First-principles data

HSE06 + spin-orbit coupling gives holes in Ag2HgSnTe3S (Cm) a highest power factor over relaxation time (300 K) of 11 ×10¹⁰ W/(m K² s), a highest power factor over relaxation time (600 K) of 32 ×10¹⁰ W/(m K² s) and a highest power factor over relaxation time (900 K) of 50 ×10¹⁰ W/(m K² s).

r2SCAN gives ScTiNi (Pnma, orthorhombic) a plasma frequency of 2.28 eV, a rms Fermi velocity of 2.38 ×10⁵ m/s, a resistivity times mean free path of 25.1 ×10⁻¹⁶ Ω m², a lowest plasma frequency of 2.00 eV, a highest plasma frequency of 2.53 eV and a resistivity times mean free path along best axis of 19.6 ×10⁻¹⁶ Ω m².

r²SCAN+rVV10 gives Ba6Pt2PI3 (C2/m, monoclinic) a theoretical band gap with spin-orbit coupling of 0.00 eV.

r²SCAN + spin-orbit coupling predicts that C13H13BrO4S (P-1, triclinic) has a r2SCAN gap with the coupling of 3.54 eV.

r2SCAN predicts that Y3Au2In9 (Immm, orthorhombic) has a mean Bader charge (Y) of 1.57 e, a mean Bader charge (Au) of -1.16 e and a mean Bader charge (In) of -0.27 e.

r²SCAN+U predicts that Cs2PuTa3O12 (R-3m, rhombohedral) has a quadrupole coupling size (Ta) of 2605 MHz and a highest NQR line (Ta) of 557 MHz.

r2SCAN predicts that Y2Mg6Zr (P6/mmm, hexagonal) (remark: metallic, and in good metals electrons carry most of the heat) has a bulk over shear modulus of 1.56, a longitudinal sound speed of 5.23 km/s, a transverse sound speed of 3.07 km/s, a mean sound speed of 3.41 km/s, a Debye temperature of 348 K and a minimum lattice thermal conductivity of 0.74 W/(m K).

r²SCAN+rVV10 predicts that K2AgAsCl6 (R-3, rhombohedral) has an energy above hull of 10 meV/atom, a cohesive energy of 3.01 eV/atom and a density of 3.04 g/cm³.

HSE06 predicts that NaLiAgSb (F-43m, cubic) has a theoretical smallest direct gap of 0.696 eV.

r2SCAN gives SrMnN2 (P21/c, monoclinic) a largest atomic moment of 1.90 μB, a magnetisation of 0.00 T and a lead of parallel spins over the best other order of -102 meV per magnetic atom.

r²SCAN with HSE06 band edges predicts that an Al self-interstitial (Al_i) in ordered Ga0.25Al0.75N (P-43m, cubic) (under the most favorable growth conditions for the defect) has a formation energy with Fermi level in mid gap of 5.83 eV.

r2SCAN gives Co2NiGe (I4/mmm, tetragonal) an interband ε2 (3 eV) of 13 and an interband ε2 (5 eV) of 7.5.

r²SCAN+U shifted to the HSE06 gap predicts that CrTa2O5N (Cmmm, orthorhombic) has a refractive index at 589 nm (along a) of 2.58, a refractive index at 589 nm (along b) of 2.26 and a refractive index at 589 nm (along c) of 2.63.

r2SCAN gives ordered Pt2Sn0.5Ge0.5 (C2/c, monoclinic) a field gradient Vzz (Sn) of 22.2 ×10²¹ V/m², a field gradient's asymmetry (Sn) of 0.20, a field gradient Vzz (Ge) of 3.69 ×10²¹ V/m², a field gradient's asymmetry (Ge) of 0.99, a quadrupole coupling size (Ge) of 17.5 MHz and a highest NQR line (Ge) of 2.67 MHz.

r2SCAN predicts that Ca2Mg3Au2In (Cm, monoclinic) has a reflectance (450 nm) of 65 %, a reflectance (550 nm) of 62 %, a reflectance (633 nm) of 58 % and a reflectance (650 nm) of 58 %.

r²SCAN+rVV10 gives Y5Si2Te2 (Cmce, orthorhombic) an electrons per atom (filled shells, Y 4d) of 2.2, a band centre from the Fermi level (filled shells, Y 4d) of -2.41 eV, an electrons per atom (filled shells, Si 3p) of 3.1, a band centre from the Fermi level (filled shells, Si 3p) of -2.46 eV, an electrons per atom (filled shells, Te 5s) of 1.6 and a band centre from the Fermi level (filled shells, Te 5s) of -12.63 eV.

r²SCAN with HSE06 band edges gives F on O's site in wolframite-type InVO4 (P2/c) (site 4g at 0.29 0.4 0.04, in the growth that favours it most) (remark: further charges may be stable) a formation energy with Fermi level in mid gap of -0.74 eV.

r²SCAN+rVV10 predicts that MgSn4Te5 (R-3m) has a formation energy of -0.41 eV/atom.

HSE06 gives diruthenium trisilicide (I4/mmm, tetragonal) a theoretical band gap of 0.00 eV. In experiments on Ru2Si3 (orthorhombic, Pbcn), the band gap is 0.7 eV (resistivity vs temperature).

r²SCAN+U gives CdCoSnO4 (Imma, orthorhombic) a hole mass (along a) of 1.6 m_e and a hole mass (along b) of 1.8 m_e.

r2SCAN gives ordered Mg1.5Zn1.5In4 (Immm, orthorhombic) a wavelength (dip in reflectance) of 620 nm and a reflectance (dip in reflectance) of 80 %.

r²SCAN+rVV10 predicts that C2H7N11 (P-1) has a hole mass (at 3° from [1−10]) of 49 m_e.

r2SCAN gives ZrPdSi (P21/m, monoclinic) a nearest neighbours (Pd–Si) of 2.48 Å and a nearest neighbours (Zr–Si) of 2.75 Å.

r²SCAN-L gives AuSn (Pm-3m, cubic) (remark: doubtful: it includes the strain energy of another functional's geometry) a formation energy of 0.06 eV/atom. Experimentally, AuSn (hexagonal, P63/mmc) has a formation enthalpy of -30.5 kJ/mol (298 K).